tetragonal InPd5Y2Zn2 [P4/mbm]
functional: r2SCAN meta-GGA
volume-normalized absorption cross section of a small nanosphere in water (400–700 nm): 22 μm²/μm³
volume-normalized absorption cross section of a small nanosphere in water (700–1350 nm): 4.7 μm²/μm³

tetragonal AuBi2Ca [P4/nmm]
functional: r2SCAN+rVV10
volume-normalized absorption cross section of a small nanosphere in water (400–700 nm): 18 μm²/μm³
volume-normalized absorption cross section of a small nanosphere in water (700–1350 nm): 4.9 μm²/μm³

orthorhombic CrMnRu [Imma]
functional: r2SCAN meta-GGA
volume-normalized absorption cross section of a small nanosphere in water (400–700 nm): 8.2 μm²/μm³
volume-normalized absorption cross section of a small nanosphere in water (700–1350 nm): 2.6 μm²/μm³

Hf3Ru3GeAs2 [P-62m]
functional: r2SCAN meta-GGA
volume-normalized absorption cross section of a small nanosphere in water (400–700 nm): 10 μm²/μm³
volume-normalized absorption cross section of a small nanosphere in water (700–1350 nm): 4.1 μm²/μm³

BiSn4TeSe2 [P2/m]
functional: r2SCAN+rVV10
volume-normalized absorption cross section of a small nanosphere in water (400–700 nm): 8.6 μm²/μm³
volume-normalized absorption cross section of a small nanosphere in water (700–1350 nm): 1.9 μm²/μm³

tetragonal GaGeNi6 [P4/mmm]
functional: r2SCAN meta-GGA
volume-normalized absorption cross section of a small nanosphere in water (400–700 nm): 17 μm²/μm³
volume-normalized absorption cross section of a small nanosphere in water (700–1350 nm): 2.5 μm²/μm³

tetragonal AlAsZr4 [P4/mcc]
functional: r2SCAN meta-GGA
volume-normalized absorption cross section of a small nanosphere in water (400–700 nm): 16 μm²/μm³
volume-normalized absorption cross section of a small nanosphere in water (700–1350 nm): 4.8 μm²/μm³

tetragonal Bi2InMg [P4/mmm]
functional: r2SCAN+rVV10
volume-normalized absorption cross section of a small nanosphere in water (400–700 nm): 9.7 μm²/μm³
volume-normalized absorption cross section of a small nanosphere in water (700–1350 nm): 3.3 μm²/μm³